sulvanite Cu3NbTe4
functional: PET-OMAD-S (machine-learned potential)
remark: without LO-TO splitting
ω_max(Γ): 256 cm⁻¹